compound; space group; functional; remark; result
triclinic Ga2 Se3 Te1 Zn1; No. 1; r2SCAN + SOC; -; undoped conductivity over relaxation time (900 K) 0.00017 ×10¹⁸ per Ω m s
α-ZrI2; P21/m; r2SCAN + SOC; The undoped crystal's own electrons and holes change the coefficient by 10 μV/K or more up to 10¹⁸ per cm³ at 300 K, up to 10²⁰ at 600 K and up to 10²⁰ at 900 K, and the second set's often at heavier doping and lower temperature too. Those values, of which some even have their sign reversed, hang on the gap, and on giving electrons and holes the same relaxation time. r2SCAN usually makes a gap too narrow; "undoped conductivity over relaxation time (300 K) 0.018 ×10¹⁸ per Ω m s; undoped conductivity over relaxation time (600 K) 0.69 ×10¹⁸ per Ω m s; undoped conductivity over relaxation time (900 K) 2.7 ×10¹⁸ per Ω m s"
ZrCuSiAs-type LaZnAsO; -; HSE06 + SOC; -; "undoped conductivity over relaxation time (600 K) 3.1e-05 ×10¹⁸ per Ω m s; undoped conductivity over relaxation time (900 K) 0.0031 ×10¹⁸ per Ω m s"
hexagonal K1 Tl1; No. 194; r2SCAN + SOC; The undoped crystal's own electrons and holes change the coefficient by 10 μV/K or more up to 10²⁰ per cm³ at 300 K, up to 10²⁰ at 600 K and up to 10²⁰ at 900 K, and the second set's often at heavier doping and lower temperature too. Those values, of which some even have their sign reversed, hang on the overlap, and on giving electrons and holes the same relaxation time. r2SCAN can close a real gap; "undoped conductivity over relaxation time (300 K) 3.1 ×10¹⁸ per Ω m s; undoped conductivity over relaxation time (600 K) 7.9 ×10¹⁸ per Ω m s; undoped conductivity over relaxation time (900 K) 14 ×10¹⁸ per Ω m s"
InSe3; P1; HSE06 + SOC; -; undoped conductivity over relaxation time (900 K) 0.0019 ×10¹⁸ per Ω m s
CaCuScSe3; P21/m; r2SCAN + SOC; The undoped crystal's own electrons and holes change the coefficient by 10 μV/K or more up to 10¹⁸ per cm³ at 600 K and up to 10¹⁹ at 900 K, and the second set's often at heavier doping and lower temperature too. Those values, of which some even have their sign reversed, hang on the gap, and on giving electrons and holes the same relaxation time. r2SCAN usually makes a gap too narrow. HSE06 gives these bands a gap of 1.21 eV; "undoped conductivity over relaxation time (300 K) 5.3e-05 ×10¹⁸ per Ω m s; undoped conductivity over relaxation time (600 K) 0.034 ×10¹⁸ per Ω m s; undoped conductivity over relaxation time (900 K) 0.34 ×10¹⁸ per Ω m s"
orthorhombic Hf1 S5 Sr2 Zn1; No. 36; HSE06 + SOC; -; "undoped conductivity over relaxation time (a, 900 K) 9.3e-05 ×10¹⁸ per Ω m s; undoped conductivity over relaxation time (b, 900 K) 9.2e-06 ×10¹⁸ per Ω m s; undoped conductivity over relaxation time (c, 900 K) 3.2e-05 ×10¹⁸ per Ω m s"
monoclinic Bi4 S5 Te1; No. 12; r2SCAN + SOC; The undoped crystal's own electrons and holes change the coefficient by 10 μV/K or more up to 10¹⁸ per cm³ at 300 K, up to 10²⁰ at 600 K and up to 10²⁰ at 900 K, and the second set's often at heavier doping and lower temperature too. Those values, of which some even have their sign reversed, hang on the gap, and on giving electrons and holes the same relaxation time. r2SCAN usually makes a gap too narrow. HSE06 gives these bands a gap of 0.33 eV; "undoped conductivity over relaxation time (300 K) 0.083 ×10¹⁸ per Ω m s; undoped conductivity over relaxation time (600 K) 1.8 ×10¹⁸ per Ω m s; undoped conductivity over relaxation time (900 K) 6.0 ×10¹⁸ per Ω m s"